Simulation summary

formula & space group & functional & Sommerfeld coefficient γ [mJ/(mol K²)] \\
\hline
hexagonal La₂PdNiSn₂ & P6̄m2, #187 & PBEsol+DMFT & 11.760 \\